At the MACE-MPA-0 (machine-learned potential) level, PbCdSnS3 (P3m1, trigonal) shows a cell volume V of 145.1 Å³ and a number of formula units Z of 1.
According to r2SCAN, PbO2 (Pnnm, orthorhombic) has a cell volume V of 85.06 Å³, a number of formula units Z of 2 and a volume per atom of 14.18 Å³.
At the PBEsol level, BAlAsSb (Pm, monoclinic) shows a cell volume V of 164.3 Å³ and a number of atoms in the cell of 8.
According to BEEF-vdW, Cd3Sc3Bi3SeS2 (Cm) has a cell volume V of 809.6 Å³ and a number of formula units Z of 2.
According to PBEsol, WP (P-6m2, hexagonal) has a cell volume V of 28.56 Å³ and a number of formula units Z of 1.
At the HSEsol level, Ca8Hf3GeO16 (P21/m, monoclinic) shows a cell volume V (56 atoms) of 714.0 Å³.
According to r2SCAN, Li (Im-3m, cubic) has a cell volume V (2 atoms) of 42.04 Å³.
According to PET-MAD-S 1.6 (machine-learned potential), Cs3KCl4 (Pm-3m, cubic) has a cell volume V of 323.7 Å³ and a number of formula units Z of 1.